Crystal  Space group  Functional  Result
TaWTe₄  Pmn2₁, no. 31  r²SCAN  width of the hyperbolic energy window 0.00 eV; chroma C* 3; L* 67; CIELAB a* 2; colour coordinate b* -2; smallest principal plasma frequency ħω_p 1.25 eV
B11 TiAu  -  GGA-PBEsol  mean density of states in a window of roughly ±0.2 eV centred on E_F 0.523 states/eV per atom; average Fermi velocity 4.244 10⁵ m/s; direction-averaged ω_p 4.017 eV; intraband plasma frequency ω_p (E ∥ ab) 4.427 eV; ħω_p,c 3.035 eV; ρ_0λ averaged over transport directions 13.80 10⁻¹⁶ Ω m²
LuCuSnS3  Cmcm  r²SCAN  volume 20.5 Å^3/atom
CrOsO₄  Cmmm, no. 65  r²SCAN+U  ρ 8.22 g/cc